{"compound": "triclinic C16H20Mo6N6O22Zn", "space_group": "P-1", "method": "r2SCAN+rVV10", "distance to the convex hull [meV atom⁻¹]": 155, "cohesive energy (E_coh) [eV atom⁻¹]": 5.11, "mass density [g/cm³]": 2.94}
{"compound": "tetragonal SrFeCoP2", "space_group": "I-4m2", "method": "HSE", "lowest ω_opt(Γ) (< 0 if imaginary) [cm⁻¹]": 120.1}
{"compound": "monoclinic Ti4CN", "space_group": "P2/m", "method": "r²SCAN", "ε_2 at 3 eV excluding the intraband (Drude) term": 12, "ε_2 at 5 eV excluding the intraband (Drude) term": 8.7}
{"compound": "amorphous silicon boron oxynitride (Si0.78B0.22O0.42N0.98)", "method": "r2SCAN+rVV10", "remark": "a learned potential made the glass; this method failed its lab check; its conductivities tend to be low", "κ_AF at 600 K [W/mK]": 1.56}